First-principles data

At the r2SCAN level, a Co3Sn2S2(01-12) slab (R-3m) (CoSn2-terminated, with S beneath) shows a work function φ of 4.10 eV.

At the r2SCAN level, V4CoPt5 (Pmmm) shows a V 3d orbital occupancy per atom of 3.9, a DOS-weighted average of E − EF over occupied V 3d states of -1.99 eV, a Co 3d orbital occupancy per atom of 7.7, a DOS-weighted average of E − EF over occupied Co 3d states of -2.40 eV, a Pt 5d orbital occupancy per atom of 8.9 and a DOS-weighted average of E − EF over occupied Pt 5d states of -4.30 eV.